Computed values

With r2SCAN meta-GGA, we obtain for Y2ZnS4 (Pnma) a conduction-band density-of-states effective mass of 1.1 m_e, an effective DOS N$_c$ (T = 300 K) of 2.8e+19 per cm³, a CB1–CB2 separation of 0.01 eV, an effective mass of a hole (m*$_h$) of 0.90 m_e, a m$_h$* (DOS) of 1.0 m_e and a valence band effective density of states N$_v$ at room temperature of 2.5e+19 per cm³.
Calculations on Na$_4$ScPu$_3$Se$_8$ (R$\bar{3}$m, rhombohedral) with r2SCAN+rVV10 yield a valence-band hole effective mass within the ab plane of 40 m_e.
With r2SCAN meta-GGA, we obtain for HoRhZn (Pnma, orthorhombic) an electric field gradient (EFG) V$_{zz}$ at rhodium nuclei of -7.76 ×10²¹ V/m², an asymmetry parameter of the electric field gradient at Rh of 0.76, an electric field gradient (EFG) V$_{zz}$ at zinc nuclei of -2.52 ×10²¹ V/m², an asymmetry parameter of the electric field gradient at Zn of 0.31, an absolute value of the nuclear quadrupole coupling constant of zinc of 7.43 MHz and a highest Zn NQR frequency of 2.19 MHz.
With DD-RSH-CAM, we obtain for a N atom occupying a Se lattice site in BaLaAuSeS$_2$ (Cmcm, orthorhombic) a trap level E$_t$ − E$_v$ (−/0) of 0.80 eV and a trap depth E$_c$ − E$_t$ (−/0) of 1.92 eV.
With HSE06 hybrid DFT, we obtain for SrAuTeO$_6$ (C2, monoclinic) a size of the largest magnetic moment inside any gold atomic sphere of 0.34 Bohr magnetons and a size of the largest magnetic moment inside any oxygen atomic sphere of 0.23 Bohr magnetons.
Calculations on Y$_2$PdCu (P2$_1$/m, monoclinic) with r2SCAN meta-GGA yield a rigidity modulus of 26.0 GPa, a Young's modulus (Y) of 70.5 GPa, a Poisson's ratio of 0.35, a mass per unit volume of 6.56 g/cm³, an incompressibility K of 79.1 GPa and an elastic anisotropy (universal index) of 0.29.
With r2SCAN + spin-orbit coupling, we obtain for positive charge carriers (holes) in Te$_4$O$_9$ (R$\bar{3}$, rhombohedral) a thermoelectric power at 600 K and a carrier density of 1e+18 cm⁻³ of 779 uV/K, a thermoelectric power at 600 K and a carrier density of 1e+19 cm⁻³ of 581 uV/K, a thermoelectric power at 600 K and a carrier density of 1e+20 cm⁻³ of 382 uV/K and a thermoelectric power at 600 K and a carrier density of 1e+21 cm⁻³ of 186 uV/K.
Calculations on YScGa$_6$ (P4/mmm, tetragonal) with GGA-PBEsol yield a V/N of 17.6 Å³/atom.